DFT results

At the r²SCAN level, Zn$_{\mathrm{i}}$ in tantalum gallium nitride (Ta$_{3}$Ga$_{2}$N) (space group P4$_{1}$32) shows an insertion voltage V$_{ins}$ (one Zn atom added) of -2.64 V, a volume occupied by a single inserted Zn atom of 20.1 Å3 and a difference in total cell magnetic moment (with minus without one interstitial Zn atom) of 0.00 Bohr magnetons.